Computed values

Compound, Symmetry, Functional, Conventional cell volume [Å³], Number of formula units Z
T-YTaO₄, I4₁/a, DFT (PBEsol), 290.6, 4
Zr₂N₂O, I4/mmm, PET-MAD-S 1.6 (machine-learned potential), 178.0, 2